Calculations on non-crystalline HfO₂-SiO₂-ZrO₂-Al₂O₃ (25.4 mol% SiO₂, 24.3 mol% ZrO₂ and 5.8 mol% Al₂O₃, balance HfO₂) with r2SCAN+rVV10 (remark: a learned potential made the glass; this method failed its lab check; its conductivities tend to be low) yield a Allen-Feldman thermal conductivity (600 K) of 0.913 W/(m K).
Calculations on Ga₃PSe₃ (Pmn2₁) with r²SCAN yield an elastic constant (C11) of 115 GPa, an elastic constant (C12) of 8.9 GPa, an elastic constant (C13) of 29.2 GPa, an elastic constant (C22) of 90.9 GPa, an elastic constant (C23) of 28.2 GPa and an elastic constant (C33) of 71.0 GPa.
With r²SCAN, we obtain for AuInO₂ (R3̄m) a mean phonon frequency (Au) of 92 cm-1, a mean phonon frequency (In) of 172 cm-1 and a mean phonon frequency (O) of 450 cm-1.
Calculations on Mg2SeS (P-4m2) (-3% uniaxial strain along [100], other dimensions held) with SevenNet-l3i5 (machine-learned potential) yield an energy relative to the unstrained cell of 5.568 meV/atom and a uniaxial stress, positive in tension of -2.408 GPa.
With r²SCAN, we obtain for BaPb2IF5 (P4/nmm) (remark: without LO-TO splitting) a highest zone-center phonon frequency of 372 cm-1.
With r2SCAN+rVV10, we obtain for La₄GaSe₂S (P2/m) a nearest neighbours (La–S) of 3.00 Å, a nearest neighbours (La–Ga) of 3.01 Å and a nearest neighbours (La–Se) of 3.06 Å.
Calculations on Lu₃TaO₇ (C222₁) with r²SCAN yield a static dielectric constant of 22.1.
With r2SCAN+rVV10, we obtain for La₆RuIr₂Cl₃ (C2/m) a colour CIELAB (L*) of 63, a colour CIELAB (a*) of 5, a colour CIELAB (b*) of -4 and a colour CIELAB (C*) of 6.